crystal; symmetry; case; theory; density of states within about 0.4 eV of the Fermi level [states/eV per atom]
Ba₂Au₄AgZn₃; C222; Al incorporated on the Zn sublattice (AlZn) (4-fold site), 1 of 9 replaced; PBEsol; 0.433